At the PBEsol level, La2ZnCdSi2 (space group C2) shows a unit cell volume (12 atoms) of 275.4 Å³.
At the rev-vdW-DF2 level, monteponite (cadmium oxide) shows a unit cell volume (8 atoms) of 106.7 Å³.
According to r2SCAN, Au4Be3 (space group I4/mmm, no. 139) has a unit cell volume (14 atoms) of 189.1 Å³.
At the r²SCAN+rVV10 level, Cd5Al2Te8 (space group I-4m2) shows a unit cell volume (Z = 2) of 999.9 Å³.
According to PBEsol, LaMn2Si2 (space group I4/mmm, no. 139) has a unit cell volume (10 atoms) of 165.0 Å³.
According to r2SCAN, Ni5PtAl2 (space group Pbam, no. 55) has a unit cell volume (16 atoms) of 186.6 Å³.
At the r2SCAN level, La3AlO (space group Pm-3m, no. 221) shows a unit cell volume (Z = 1) of 127.9 Å³.
At the PBEsol level, FeCo3Si2 (space group C2/m, no. 12) shows a unit cell volume (12 atoms) of 126.5 Å³ and a volume per atom of 10.54 Å³.
At the HISS+SOC level, Ba2Lu2O5 (space group P4/mmm, no. 123) shows a unit cell volume of 153.8 Å³, a number of atoms in the cell of 9 and a volume per atom of 17.09 Å³.
According to r2SCAN, MoAl (space group Pmma, no. 51) has a unit cell volume (4 atoms) of 60.63 Å³.
According to r2SCAN, BaLaF5 (space group P4/nmm, no. 129) has a unit cell volume of 217.4 Å³ and a number of atoms in the cell of 14.
At the N12 level, Ni5Ag3 (space group Cmmm, no. 65) shows a unit cell volume (Z = 2) of 206.0 Å³.